DFT results

At the r²SCAN level, the Be5Au/InGaAs2(110) interface shows an interface energy E_int of 0.89 J m⁻².

At the r²SCAN level, Na on Cd2SeTe(110) shows an interface energy E_int of -3.20 J m⁻².

At the r²SCAN level, Ti2In5 on AlAs(001) shows an interface energy E_int of 0.91 J m⁻².

According to r²SCAN, the Y2In/Ge(110) interface has an interface energy E_int of -1.28 J m⁻².

At the r²SCAN level, Zr3Ir on InGaP2(110) shows an interface energy E_int of -0.55 J m⁻².

At the r²SCAN level, the Tb/AlGaN2(10-10) interface shows an interface energy E_int of -2.96 J m⁻².

According to r²SCAN, the AuGa/SiGe(001) interface has an interface energy E_int of 0.76 J m⁻².

At the r²SCAN level, the TaRu/4H-SiC(000-1) interface shows an interface energy E_int of 1.25 J m⁻².

According to r²SCAN, the W/InP(001) interface has an interface energy E_int of 1.25 J m⁻².

At the r²SCAN level, the Sc5Si3/Ge(110) interface shows an interface energy E_int of -0.589 J m⁻².

According to r²SCAN, the Nb/GaN(10-10) interface has an interface energy E_int of 0.74 J m⁻².

At the r²SCAN level, LaPt5 on SiGe(110) shows an interface energy E_int of -0.23 J m⁻².

At the r²SCAN level, the ErSi/BeTe(001) interface shows an interface energy E_int of -0.0346 J m⁻².

According to r²SCAN, CaMg2 on ZnO(0001) has an interface energy E_int of -5.63 J m⁻².

According to r²SCAN, the Ti5Ge3/ZnTe(001) interface has an interface energy E_int of 0.84 J m⁻².

According to r²SCAN, Y3Si5 on Si(001), with segregated Ga has an interface energy E_int of 0.98 J m⁻².

At the r²SCAN level, the ZrC/3C-SiC(110) interface shows an interface energy E_int of 2.36 J m⁻².

According to r²SCAN, the CaSi/Si(001) interface, with segregated Y has an interface energy E_int of 0.31 J m⁻².

At the r²SCAN level, the ZrGe/CdS(0001) interface shows an interface energy E_int of -0.01 J m⁻².

According to r²SCAN, the Ca5Sb3/CdS(10-10) interface has an interface energy E_int of -0.99 J m⁻².

According to r²SCAN, the Ta/c-BN(001) interface has an interface energy E_int of 3.13 J m⁻².

According to r²SCAN, the Rh3Se8/3C-SiC(001) interface has an interface energy E_int of 1.32 J m⁻².

According to r²SCAN, the PdH/InGaP2(110) interface has an interface energy E_int of -0.39 J m⁻².

According to r²SCAN, the ZrIr2/Ge(110) interface has an interface energy E_int of 0.36 J m⁻².